PET-OMAD-S (machine-learned potential) run on orthorhombic Cu3BrI2 [Imm2] finished: cell volume V (12 atoms) = 297.7 Å³
r2SCAN run on hexagonal Sc2AsTe [P63/mmc] finished: conventional cell volume (Z = 2) = 182.6 Å³, volume per atom = 22.83 Å³
PBEsol run on tetragonal SrCuAsF [P4/nmm] finished: conventional cell volume = 141.0 Å³, number of atoms in the cell = 8, volume per atom = 17.62 Å³
r2SCAN run on tetragonal Fe3Rh [P4/mmm] finished: unit cell volume = 50.48 Å³, number of formula units Z = 1, volume per atom = 12.62 Å³
r2SCAN+D4 run on stibioclaudetite (SbAsO3) [P21/c] finished: cell volume = 322.0 Å³, number of formula units Z = 4
MACE-MPA-0 (machine-learned potential) run on tetragonal WCo2Al [P4/mmm] finished: cell volume V = 49.15 Å³, number of atoms in the cell = 4, volume per atom = 12.29 Å³
PET-OMat-S (machine-learned potential) run on hexagonal Ba2SrCl6 [P-62m] finished: unit-cell volume = 258.6 Å³, number of formula units Z = 1
MACE-MPA-0 (machine-learned potential) run on hexagonal WRu [P-6m2] finished: unit-cell volume = 30.28 Å³, number of atoms in the cell = 2
PBE run on Ge2Si5 [R3m] finished: cell volume V (hexagonal axes, 42 atoms) = 895.5 Å³
r2SCAN run on BeZn2S3 [P3m1] finished: volume of the unit cell = 107.1 Å³, number of atoms in the cell = 6
PBEsol run on trigonal Pd2Ga3 [P-3m1] finished: conventional cell volume = 80.36 Å³, number of atoms in the cell = 5
PBEsol run on tetragonal SnGe4C [I-4m2] finished: unit cell volume (Z = 2) = 245.1 Å³
bond-order (force field) run on cubic Zn3CdTe4 [P-43m] finished: cell volume = 232.0 Å³, number of formula units Z = 1, volume per atom = 29.00 Å³
HSEsol run on triclinic NaAg15Al16Te8Se24 [P1] finished: unit-cell volume (Z = 1) = 1629 Å³
LDA run on Al2PSbO8 [Cmmm] finished: unit cell volume (Z = 2) = 213.2 Å³, volume per atom = 8.885 Å³
PBEsol run on Al2GaP3 [Cmc21] finished: unit-cell volume (Z = 4) = 493.4 Å³
r2SCAN run on tetragonal Li2MoSiN4 [I-4] finished: unit cell volume = 180.6 Å³, number of atoms in the cell = 16
r2SCAN+rVV10 run on monoclinic BiAuO(SO4) [P21/c] finished: unit-cell volume (64 atoms) = 910.1 Å³
PET-MAD-S 1.6 (machine-learned potential) run on cubic MgS2 [Pa-3] finished: unit cell volume (12 atoms) = 228.4 Å³
SCAN run on cubic HfPtCu4 [F-43m] finished: unit cell volume = 312.0 Å³, number of formula units Z = 4
PBEsol run on 2H-InAs finished: cell volume = 112.2 Å³, number of atoms in the cell = 4, volume per atom = 28.06 Å³
r2SCAN run on rhombohedral TiNbC [R3m] finished: volume of the unit cell (hexagonal axes, 9 atoms) = 123.0 Å³
r2SCAN+D4 run on β-Ag2Te [P21/c] finished: cell volume = 271.4 Å³, number of atoms in the cell = 12
MACE-MPA-0 (machine-learned potential) run on AgAuSrSnCl6 [R3] finished: volume of the conventional unit cell (hexagonal axes, Z = 3) = 904.7 Å³, volume per atom = 30.16 Å³